At the WC level, Cu<sub>2</sub>SbTe in P-6m2 shows a formation energy of 0.0 eV per atom. According to r²SCAN, CrGa<sub>2</sub>Ti<sub>8</sub> in Immm has a formation energy of -0.2 eV per atom.